Task: estimate the r²SCAN+rVV10 shifted to the HSE06 gap result for Cl6 Nb1 Rb2 in #225.
Answer: long-wavelength index of refraction 1.96, electronic dielectric constant 3.84, 589 nm refractive index 1.50, direct-transition absorption onset at α = 1 × 10⁴ cm⁻¹ 1.68 eV, calculated absorption threshold measured from the band-gap energy 0.21 eV and direct-transition absorption onset at α = 10 × 10⁴ cm⁻¹ 1.68 eV

Q: What does r2SCAN meta-GGA give for C1 Fe2 Ho2 Si2 in #12?
A: The average Bader volume per Ho atom is 15.3 Å3, the average Bader volume per Fe atom is 13.2 Å3, the average Bader volume per Si atom is 18.9 Å3 and the average Bader volume per C atom is 12.8 Å3.

Q: What does r²SCAN+U and HSE06 give for Cr1 O6 W1 Y1 in #33?
A: The static dielectric constant κ is 17.4.

Q: What does PBEsol+DMFT give for Ca1 Fe1 O3 in #221 (same cell size and shape as BaFeO$_3$)?
A: The largest long-lived d-shell local moment in the paramagnetic state is 3.822 μ_B and the largest equal-time local magnetic moment of any d shell is 3.975 μ_B.

Q: What does r2SCAN meta-GGA give for Au1 Cu4 Zn4 in #139?
A: The average partial charge on copper by Bader partitioning is -0.01 e, the average partial charge on gold by Bader partitioning is -0.69 e and the average partial charge on zinc by Bader partitioning is 0.18 e.

Q: What does r²SCAN+rVV10 give for Au1 La1 Sb2 in #139?
A: The unscreened Drude plasma energy is 4.45 eV, the lowest principal unscreened plasma frequency is 1.42 eV, the lowest plasmon frequency is 13.32 eV, the fraction of incident sunlight absorbed by an opaque specimen is 45 %, the T$_{vis}$ of a 10 nm film is 17 % and the hyperbolic spectral bandwidth Δ(ħω) is 0.52 eV.

Task: estimate the r2SCAN meta-GGA result for Cs2 F6 K1 Tm1 in #225 (remark: 4f levels left out).
Answer: hull distance 0.0 meV per atom and crystal density 4.76 g/cm³

Task: estimate the v2-sregTM result for K2CN2 in I4/mmm (remark: doubtful).
Answer: hole effective mass (harmonic mean over directions) 6.958 m_e

Q: What does r2SCAN meta-GGA give for O2 Ra1 Zn1 in #152?
A: The 3d orbital population per Zn atom (occupied states) is 9.9, the centre of gravity of the occupied Zn 3d states with respect to the top of the valence band is -4.84 eV, the 2p orbital population per O atom (occupied states) is 5.4 and the centre of gravity of the occupied O 2p states with respect to the top of the valence band is -1.69 eV.

Task: estimate the r2SCAN meta-GGA result for Ge3 O25 P6 Si2 in #163 (remark: without LO-TO splitting).
Answer: ω$_{max}$(Γ) 1299 cm^-1

Task: estimate the r²SCAN with HSE06 band edges result for a V$_{Ba}$ center in Ba1 C4 Mg3 O12 in #155 (in the growth environment that most promotes this defect) (remark: further charges may be stable).
Answer: charge-state -1 formation energy (E$_F$ at the VB maximum) 3.01 eV and charge-state -2 formation energy (E$_F$ at the VB maximum) 5.08 eV

Q: What does r²SCAN+rVV10 give for AgNbTe2 in Cm?
A: The Ag 4d contribution to N(E$_F$) in states per eV per Ag atom is 0.011, the Nb 4d contribution to N(E$_F$) in states per eV per Nb atom is 0.53, the Te 5s contribution to N(E$_F$) in states per eV per Te atom is 0.006 and the Te 5p contribution to N(E$_F$) in states per eV per Te atom is 0.15.